First-principles data

When Hf2TiMnAl3 in P6mm, No. 183 is calculated with DFT (PBEsol), the unit cell volume (Z = 1) is 114.3 Å³ and the volume per atom is 16.32 Å³.
When Nb4N4SO3 in P1, No. 1 is calculated with HSE06 hybrid DFT, the conventional cell volume (12 atoms) is 138.6 Å³.
When VWO5 in I4mm, No. 107 is calculated with DFT (PBEsol), the volume of the conventional unit cell (Z = 2) is 230.7 Å³.
We ran DFT (PBE) on CsCl-type TiNi and found that its unit cell volume (2 atoms) is 27.25 Å³.